First-principles data

Crystal & Symmetry & System & Method & Result \\
\hline
β1-AlCu$_3$ & - & (111) in-plane biaxial strain of +1% & LDA (VWN) & electronic density of states near the Fermi level (within about 0.2 eV) 0.268 states/eV per atom; average Fermi velocity 11.78 10⁵ m/s \\
CaHfSb & P4/nmm & - & r2SCAN+SOC & electronic density of states near the Fermi level (within about 0.2 eV) 0.322 states/eV per atom \\
LaPt5As & P4/mmm & - & PBEsol & electronic density of states near the Fermi level (within about 0.2 eV) 0.365 states/eV per atom; shear modulus (VRH average) 41.18 GPa; E$_{Hill}$ 114.8 GPa; single-crystal elastic constant C11 230.5 GPa; single-crystal elastic constant C12 184.4 GPa; single-crystal elastic constant C13 136.9 GPa \\
TaGe & Pnma & - & WC & electronic density of states near the Fermi level (within about 0.2 eV) 0.708 states/eV per atom \\